CHGNet 0.3.0 (machine-learned potential) gives ScZr2C3 in No. 139 a unit cell volume of 156.9 Å³ and a number of atoms in the cell of 12.
PBE predicts that MgSnZn2O4 in No. 111 has a unit cell volume of 112.1 Å³, a number of atoms in the cell of 8 and a volume per atom of 14.01 Å³.
PBEsol predicts that SrCaZnN2 in No. 63 has a unit cell volume (Z = 4) of 344.9 Å³.
PBEsol predicts that YMn2O6 in P-31m has a unit cell volume of 98.97 Å³ and a number of formula units Z of 1.
r²SCAN+rVV10 predicts that ZrTaWMo in No. 6 has a unit cell volume (Z = 1) of 70.22 Å³.
r²SCAN gives HfV3Mg2C2 in No. 156 a unit cell volume of 116.3 Å³ and a number of atoms in the cell of 8.
PBEsol predicts that Ba2Ag in No. 139 has a unit cell volume of 241.1 Å³ and a number of formula units Z of 2.
r²SCAN gives Nb20Ir3Ga7 in No. 6 a unit cell volume (30 atoms) of 501.3 Å³.
HSE06 predicts that Nb4Ru5Cu in No. 12 has a unit cell volume of 301.7 Å³ and a number of formula units Z of 2.
PBEsol gives CsNiBr3 in P63/mmc a unit cell volume of 293.2 Å³ and a number of atoms in the cell of 10.
LDA gives BaSb2Te4 in No. 166 a unit cell volume (hexagonal axes, Z = 3) of 704.1 Å³.
PET-OMAD-S (machine-learned potential) gives Ba2AgIn7 in No. 115 a unit cell volume (Z = 1) of 282.6 Å³.